According to DFT-r2SCAN, Dy2Sn2O7 in Fd-3m (at 300 K) has a cubic anharmonic force as a percentage of the harmonic force at classical thermal displacements of 14, a four-phonon percentage of the total scattering rate of heat-carrying phonons of 12 and a Wigner coherence term as a percentage of total κL of 14. At the DFT-r2SCAN level, DySeO3Cl in Pnma (at 600 K) shows a cubic anharmonic force as a percentage of the harmonic force at classical thermal displacements of 22, a four-phonon percentage of the total scattering rate of heat-carrying phonons of 33 and a Wigner coherence term as a percentage of total κL of 30. According to DFT-r2SCAN, InPd2Ti2Sb in I-42d (at 300 K) has a cubic anharmonic force as a percentage of the harmonic force at classical thermal displacements of 16, a four-phonon percentage of the total scattering rate of heat-carrying phonons of 5 and a Wigner coherence term as a percentage of total κL of 2. At the DFT-r2SCAN level, stannite CZTS (at 600 K) shows a cubic anharmonic force as a percentage of the harmonic force at classical thermal displacements of 30, a four-phonon percentage of the total scattering rate of heat-carrying phonons of 31 and a Wigner coherence term as a percentage of total κL of 5. At the r2SCAN+rVV10 level, SnIn2MgAs4 in I-42m (at 300 K) shows a cubic anharmonic force as a percentage of the harmonic force at classical thermal displacements of 18, a four-phonon percentage of the total scattering rate of heat-carrying phonons of 14 and a Wigner coherence term as a percentage of total κL of 1. At the r2SCAN+rVV10 level, Ag3K3As2 in R-3m (at 300 K) shows a cubic anharmonic force as a percentage of the harmonic force at classical thermal displacements of 25, a four-phonon percentage of the total scattering rate of heat-carrying phonons of 14 and a Wigner coherence term as a percentage of total κL of 13. According to DFT-r2SCAN, ferroelectric cesium dihydrogen arsenate (at 300 K) has a cubic anharmonic force as a percentage of the harmonic force at classical thermal displacements of 18, a four-phonon percentage of the total scattering rate of heat-carrying phonons of 26 and a Wigner coherence term as a percentage of total κL of 52. According to DFT-r2SCAN, ordered Ba0.75Ca0.25F2 in I4/mmm (at 300 K) has a cubic anharmonic force as a percentage of the harmonic force at classical thermal displacements of 22, a four-phonon percentage of the total scattering rate of heat-carrying phonons of 9 and a Wigner coherence term as a percentage of total κL of 12.